At the HSE06+SOC level, p-type carriers in monoclinic AlCuTeS in Cc, No. 9 shows a Seebeck coefficient at 900 K (doping 1e+18 per cm³) of 703 μV/K, a Seebeck coefficient at 900 K (doping 1e+19 per cm³) of 506 μV/K, a Seebeck coefficient at 900 K (doping 1e+20 per cm³) of 319 μV/K and a Seebeck coefficient at 900 K (doping 1e+21 per cm³) of 168 μV/K.
At the HSE06+SOC level, electron transport in monoclinic NbOI2 (niobium oxide diiodide) in C2, No. 5 shows a Seebeck coefficient at 900 K (doping 1e+18 per cm³) of -703 μV/K, a Seebeck coefficient at 900 K (doping 1e+19 per cm³) of -505 μV/K, a Seebeck coefficient at 900 K (doping 1e+20 per cm³) of -307 μV/K and a Seebeck coefficient at 900 K (doping 1e+21 per cm³) of -119 μV/K.
According to r²SCAN+SOC, p-type carriers in cubic Zn4P6N12S in I-43m, No. 217 has a Seebeck coefficient at 900 K (doping 1e+18 per cm³) of 840 μV/K, a Seebeck coefficient at 900 K (doping 1e+19 per cm³) of 642 μV/K, a Seebeck coefficient at 900 K (doping 1e+20 per cm³) of 443 μV/K and a Seebeck coefficient at 900 K (doping 1e+21 per cm³) of 245 μV/K.
At the r²SCAN+SOC level, electrons in Cu2GeS3 in Imm2 (remark: The undoped crystal's own electrons and holes change the coefficient by 10 μV/K or more up to 10¹⁹ per cm³ at 300 K, up to 10²⁰ at 600 K and up to 10²⁰ at 900 K, and the second set's often at heavier doping and lower temperature too. Those values hang on the overlap, and on giving electrons and holes the same relaxation time. r2SCAN can close a real gap. HSE06 gives these bands a gap of 0.65 eV) shows a Seebeck coefficient at 900 K (doping 1e+18 per cm³) of -51 μV/K, a Seebeck coefficient at 900 K (doping 1e+19 per cm³) of -54 μV/K, a Seebeck coefficient at 900 K (doping 1e+20 per cm³) of -84 μV/K and a Seebeck coefficient at 900 K (doping 1e+21 per cm³) of -82 μV/K.
At the HSE06+SOC level, p-type carriers in orthorhombic InScBa2S5 in Cmc2_1, No. 36 shows a Seebeck coefficient at 900 K (doping 1e+18 per cm³) of 750 μV/K, a Seebeck coefficient at 900 K (doping 1e+19 per cm³) of 552 μV/K, a Seebeck coefficient at 900 K (doping 1e+20 per cm³) of 356 μV/K and a Seebeck coefficient at 900 K (doping 1e+21 per cm³) of 176 μV/K.
At the HSE06+SOC level, p-type carriers in monoclinic Y3ONS2 in C2/m, No. 12 shows a Seebeck coefficient at 900 K (doping 1e+18 per cm³) of 698 μV/K, a Seebeck coefficient at 900 K (doping 1e+19 per cm³) of 500 μV/K, a Seebeck coefficient at 900 K (doping 1e+20 per cm³) of 305 μV/K and a Seebeck coefficient at 900 K (doping 1e+21 per cm³) of 136 μV/K.
According to HSE06+SOC, electrons in ZrSnTe4 in Cmc21 has a Seebeck coefficient at 900 K (doping 1e+18 per cm³) of -18 μV/K, a Seebeck coefficient at 900 K (doping 1e+19 per cm³) of -323 μV/K, a Seebeck coefficient at 900 K (doping 1e+20 per cm³) of -246 μV/K and a Seebeck coefficient at 900 K (doping 1e+21 per cm³) of -88 μV/K.
According to r²SCAN+SOC, p-type carriers in orthorhombic Ca2GeO4 (calcium orthogermanate) in Pnma, No. 62 (remark: The holes are so heavy that they may hop rather than move in bands, which the calculation assumes) has a Seebeck coefficient at 900 K (doping 1e+18 per cm³) of 829 μV/K, a Seebeck coefficient at 900 K (doping 1e+19 per cm³) of 631 μV/K, a Seebeck coefficient at 900 K (doping 1e+20 per cm³) of 433 μV/K and a Seebeck coefficient at 900 K (doping 1e+21 per cm³) of 236 μV/K.